At the r2SCAN+rVV10 level, a film of HfMo2(110) on YAlO3(001) (remark: this method failed a lab check: work of separation) shows a work of separation of 2.65 J/m².
According to r2SCAN+rVV10, a film of BaO2(110) on SrMg2N2(10-11) has a work of separation of 0.611 J/m², a shortest distance across of 2.13 Å and an interface dipole of -1.02 eV.
At the r2SCAN+rVV10 level, a film of Rb2PtS2(011) on ZrS3(001) shows a work of separation of 0.393 J/m², a shortest distance across of 3.28 Å and an interface dipole of -2.06 eV.
According to r2SCAN+rVV10, a film of AlInAs2(100) [zincblende (110)] on IrAs3(110) has a work of separation of 1.69 J/m², a shortest distance across of 2.43 Å and an interface dipole of 0.314 eV.
According to r2SCAN+rVV10, a film of YSb(100) on GeAsSe(001) (remark: this method failed a lab check: work of separation) has a work of separation of 0.360 J/m².
According to r2SCAN+rVV10, P63/mmc Tl(0001) on Pm-3m NiAl(111) has a work of separation of 1.88 J/m², a shortest distance across of 2.58 Å and a contact potential of -0.77 eV.
At the r2SCAN+rVV10 level, I4/mcm SrS2(001) on Fm-3m SrSe(100) shows a work of separation of 0.465 J/m², a shortest distance across of 3.10 Å and an interface dipole of 0.291 eV.
At the r2SCAN+rVV10 level, a film of BaAg2(112) on SiC(110) (F-43m) (remark: this method failed a lab check: work of separation) shows a work of separation of 1.72 J/m².